Computed values

Crystal & Symmetry & Case & Method & n(0) (IPA) & Zero-frequency birefringence at the independent-particle level \\
\hline
RbTi2N3 & P-3m1 & gap: HSE06, wavelength: 589, thickness: 500 & r2SCAN with independent particles and HSE06's gap, at long wavelengths & 2.96 & 0.538 \\
hexagonal LiBa$_2$Mg$_2$N$_3$ & P6$_3$/mmc & gap: HSE06, wavelength: 589, thickness: 50 & r2SCAN with independent particles and HSE06's gap, at long wavelengths & 2.48 & 0.216 \\
cubic RbSb(BF$_4$)F$_3$ & P2$_1$3 & gap: HSE06, wavelength: 193, thickness: 500 & r2SCAN with independent particles and HSE06's gap, at long wavelengths & 1.46 & 0.000 \\
tetragonal CuAlSn$_2$P$_4$ & I$\bar{4}$ & gap: HSE06, wavelength: 589, thickness: 100 & r2SCAN with independent particles and HSE06's gap, at long wavelengths & 3.32 & 0.047 \\